Simulation summary

cubic RbI(100) on rhombohedral Bi₂Se₃(0001) | r²SCAN+rVV10 | interface separation energy 0.22 J/m2 | d_min (film–substrate) 3.71 Å | interfacial dipole energy -0.20 eV
monoclinic ScAl₃N₄(010) [wurtzite (11-20)] on hexagonal WSe₂(0001) | r²SCAN+rVV10 | interface separation energy 0.41 J/m2 | d_min (film–substrate) 3.00 Å | interfacial dipole energy -0.07 eV
cubic V₃Si(110) on cubic ZnSe(110) | r²SCAN+rVV10 (remark: this method failed a lab check: work of separation) | interface separation energy 2.51 J/m2
hexagonal MoSe₂(0001) on cubic PbSe(111) | r²SCAN+rVV10 | interface separation energy 0.27 J/m2 | d_min (film–substrate) 3.31 Å | interfacial dipole energy 0.17 eV
Fm-3m Al(100) on Pnma Cr3C2(001) | r²SCAN+rVV10 | interface separation energy 3.89 J/m2 | d_min (film–substrate) 2.13 Å | contact potential difference Φ(Al) − Φ(Cr₃C₂) -0.503 eV
MoC(101̄1) covered by Sn(100) | r²SCAN+rVV10 | work of interfacial separation per unit area 2.44 J/m2 | work of adhesion (limited to the metal's work of cohesion) 1.19 J/m2 | wetting angle 0 deg | interfacial separation 2.21 Å
cubic CaTe(100) on cubic BAs(110) | r²SCAN+rVV10 | interface separation energy 0.313 J/m2 | d_min (film–substrate) 2.41 Å | interfacial dipole energy -0.778 eV
P-31c Ti6O(0001) on Fm-3m Cu(111), fit 4 | r²SCAN+rVV10 | interface separation energy 4.02 J/m2 | d_min (film–substrate) 2.42 Å | contact potential difference Φ(Ti₆O) − Φ(Cu) -0.479 eV